First-principles data

Compound	Space group	Method	Remark	Result	expt.
CoBa2KO4	C2/c	r2SCAN+U	-	calculated band gap 1.24 eV	-
Ni6Ge2B	P-62m	r2SCAN meta-GGA	-	modulus of rigidity (G) 75.1 GPa; elastic modulus (E) 201 GPa	-
antifluorite magnesium silicide	-	HSE03	-	calculated band gap 0.45 eV	band gap 0.8 eV (approximate value)
titanium diantimonide	I4/mcm	GGA-PBE	-	modulus of rigidity (G) 54 GPa; elastic modulus (E) 134 GPa	-
AuIn4	Ccce	MACE-MPA-0 (machine-learned potential)	without LO-TO splitting	highest phonon wavenumber at q = 0 (without LO–TO splitting) 126 cm⁻¹	-
hafnium oxysulfide	P213	rev-vdW-DF2	-	calculated density 8.22 g cm⁻³; energy relative to the most stable decomposition products -20 meV atom⁻¹	-
Be22RuHf6	Fm-3m	r2SCAN meta-GGA	-	highest Γ-point phonon frequency without LO–TO splitting 636 cm⁻¹; lowest optical phonon frequency -62 cm⁻¹	-
Tl2Hf3O7	P21/m	HSE06 hybrid DFT	-	calculated band gap 3.48 eV	-